MgThI6 (space group P-31m) was studied in rVV10, where its elastic tensor component C33 equals 45.40 GPa, its elastic tensor component C44 equals 3.30 GPa and its Poisson's ratio (Hill) equals 0.287.
Ag2SiSe3 (space group P21/c) was studied in r2SCAN meta-GGA, where its shear modulus G equals 13.8 GPa, its elastic modulus equals 36.7 GPa, its Poisson's ratio (μ) equals 0.33, its crystallographic density Dx equals 5.46 g/cm3, its bulk modulus under hydrostatic loading equals 35.7 GPa and its Ranganathan–Ostoja-Starzewski anisotropy index equals 0.15.
Within DFT (PBEsol), Cu substituting for Pd (next to 4 Mn and 8 Pt) in MnPt4Pd3 (space group C2/m) (1 in 12) is found to have a lattice constant a of 5.478 Å, a b lattice parameter of 5.477 Å, a cell length c of 8.183 Å, an average distance from the dopant site to its 12 nearest neighbors of 2.683 Å and a relative change in mean atomic volume of -0.708 %.
CdO (space group I4/mcm) was studied in r2SCAN meta-GGA, where its Vzz(Cd) equals 9.64 ×10²¹ V/m², its asymmetry parameter of the electric field gradient at Cd equals 0.91, its Vzz(O) equals 2.03 ×10²¹ V/m², its asymmetry parameter of the electric field gradient at O equals 0.76, its absolute value of the nuclear quadrupole coupling constant of oxygen equals 1.26 MHz and its highest ν_NQR(O) equals 0.346 MHz.
Mg3Mn2N4 (space group C2/m) was studied in r2SCAN meta-GGA, where its volume equals 10.6 Å3/atom.
Within r2SCAN meta-GGA, Ga4SnO8 (space group C2/m) is found to have a net magnetic moment μ of 0.00 μB per atom.
Within r²SCAN + SOC, n-type carriers in lanthanum pyrosilicate (space group C2/m) is found to have an absolute Seebeck coefficient S(T = 300 K) at doping level N = 1e+18 cm⁻³ of -449 μV/K, an absolute Seebeck coefficient S(T = 300 K) at doping level N = 1e+19 cm⁻³ of -255 μV/K, an absolute Seebeck coefficient S(T = 300 K) at doping level N = 1e+20 cm⁻³ of -95 μV/K and an absolute Seebeck coefficient S(T = 300 K) at doping level N = 1e+21 cm⁻³ of -33 μV/K.
Within PET-OMat-S (machine-learned potential), potassium pentafluoromanganate(III) (space group P4/mmm) (remark: not the ground state) is found to have an elastic tensor component C44 of 2.88 GPa and a Poisson's ratio (Hill) of 0.342.
Ca4MgAu (space group F-43m) was studied in r2SCAN meta-GGA, where its average self-force constant of Ca equals 44 N/m, its average self-force constant of Mg equals 34 N/m and its average self-force constant of Au equals 48 N/m.
Within PBE0-1/3, Cd9SnSe8 (space group Cm) (close pair) (remark: doubtful: it includes the strain energy of another functional's geometry) is found to have a binding energy Eb of the defect pair (negative for attraction) of -1.777 eV.
Within HSE06 hybrid DFT, Ti substituting for Mo adjacent to a missing Mo atom in 2H-molybdenum(IV) sulfide (space group P63/mmc) is found to have a pair binding energy for Ti(Mo)^0 + v(Mo)^0 -> (Ti(Mo)-v(Mo))^0 (positive if bound) of 0.91 eV and a pair binding energy for Ti(Mo)^- + v(Mo)^0 -> (Ti(Mo)-v(Mo))^- (positive if bound) of 1.06 eV.
Zr3NiPd3As4 (space group Pm) was studied in r2SCAN meta-GGA, where its zirconium 4d occupation number per atom equals 3.1, its barycentre of the filled part of the Zr 4d band referenced to the Fermi energy equals -2.92 eV, its nickel 3d occupation number per atom equals 8.9, its barycentre of the filled part of the Ni 3d band referenced to the Fermi energy equals -1.98 eV, its palladium 4d occupation number per atom equals 9.2 and its barycentre of the filled part of the Pd 4d band referenced to the Fermi energy equals -3.65 eV.